DFT results

With r²SCAN, we obtain for BeHg$_3$S$_4$ (space group #121) a volume of the unit cell (16 atoms) of 358.7 Å³ and a volume per atom of 22.42 Å³. Calculations on elpasolite cesium silver antimony chloride with GGA-PBEsol yield a cell volume of 1180 Å³, a number of atoms in the cell of 40 and a volume per atom of 29.49 Å³. With PET-MAD-S 1.6 (machine-learned potential), we obtain for Si5Ge3 (space group P-43m) a cell volume V (8 atoms) of 168.6 Å³. Calculations on SrCu2P4 (space group I4/mmm) with HSEsol yield a cell volume V of 253.7 Å³, a number of formula units Z of 2 and a volume per atom of 18.12 Å³. Calculations on GeIn$_2$O$_6$Zn (space group #146) with GGA-PBEsol yield a cell volume (hexagonal axes, 30 atoms) of 336.2 Å³. Calculations on Hf$_2$N$_3$V (space group #164) with SevenNet-l3i5 (machine-learned potential) yield a conventional cell volume of 63.59 Å³ and a number of formula units Z of 1. Calculations on OPb$_2$SSr$_6$ (space group #225) with SOGGA11 yield a unit cell volume of 1359 Å³ and a number of formula units Z of 4. Calculations on CsErTe$_3$Zn (space group #63) with r2SCAN+D4 yield a unit cell volume of 856.3 Å³, a number of atoms in the cell of 24 and a volume per atom of 35.68 Å³. With GGA-PBE, we obtain for Ge$_4$Si$_3$Sn (space group #24) a unit cell volume of 757.7 Å³ and a number of formula units Z of 4. With PET-OMat-S (machine-learned potential), we obtain for hieratite (potassium fluorosilicate) a unit cell volume of 563.2 Å³ and a number of formula units Z of 4. With r2SCAN+rVV10, we obtain for NaTaOCl4 (space group C2) a volume of the conventional unit cell (14 atoms) of 311.5 Å³. With r2SCAN+rVV10, we obtain for CsLaTe$_3$Zn (space group #63) a volume of the unit cell of 919.2 Å³ and a number of formula units Z of 4.